First-principles data

formula & space group & system & theory & remark & result \\
\hline
VRe2N2 & P63/mmc, No. 194 & (10-11) slab & r²SCAN & - & specific surface energy 3.15 J/m2 \\
VMnAl & P4/nmm, No. 129 & - & r²SCAN & - & density of states at the Fermi level 0.60 per eV per atom \\
La3Ag4Zn2 & C2/m, No. 12 & - & r²SCAN & - & free-carrier plasma energy without interband screening 3.89 eV; smallest principal value of unscreened ħω_p 3.19 eV; lowest plasmon excitation energy 10.97 eV; −ε1/ε2 at 633 nm 1.2; fraction of incident sunlight absorbed by an opaque specimen 31 %; VLT (10 nm film) 41 % \\
BaSiN2 & Cmce & Ba vacancy, in the growth that favours it most & r2SCAN with HSE06 band edges & further charges may be stable & defect formation energy at mid-gap 1.19 eV \\
WMoNiAl & F-43m, No. 216 & - & PET-OMat-S (machine-learned potential) & - & formation energy from the elements -0.02 eV atom⁻¹ \\
KTlZn2P2 & P-3m1, No. 164 & on the lattice of RbTlZn2P2 & LDA & - & calculated direct gap Eg,dir 0.913 eV \\
BaFeSn2F8 & P-1, No. 2 & - & r2SCAN+U & - & elastic constant C44 21.6 GPa; elastic constant C55 20.0 GPa; elastic constant C66 41.8 GPa; elastic constant C14 -1.0 GPa; elastic constant C15 -10.4 GPa; elastic constant C16 3.4 GPa \\
KNiPaS3 & Cmcm, No. 63 & - & r²SCAN & - & elastic constant C44 7.4 GPa; elastic constant C55 32.2 GPa; elastic constant C66 22.4 GPa \\
Mo3ReO12 & P1 & - & r2SCAN+U, quasi-harmonic to first order & - & r2SCAN+U mean linear CTE at 300 K 17.0 ×10⁻⁶ K⁻¹; average linear CTE (300–1000 K, r2SCAN+U) 17.9 ×10⁻⁶ K⁻¹; Grüneisen γ (r²SCAN+U, 300 K) 0.76; product of volumetric thermal expansion coefficient and isothermal bulk modulus at 300 K (r2SCAN+U) 1.71 MPa/K \\
La2Au4Ge3Sb & P-4m2 & - & r²SCAN & - & formation energy from the elements -0.62 eV atom⁻¹ \\
CaCo2Ge2 & I4/mmm, No. 139 & (0 0 1) slab, Ca termination above Ge & r²SCAN & - & workfunction 2.67 eV \\
La5Pd2O12 & C2/m & - & r²SCAN & - & ⟨ωph⟩ 301 cm^-1; ΘD from the first moment of the phonon DOS 578 K; width of the widest forbidden frequency range between phonon bands 0 cm^-1; ZPVE 56.0 meV per atom; heat capacity per unit mass at constant volume and 298 K 0.354 J/(g K) \\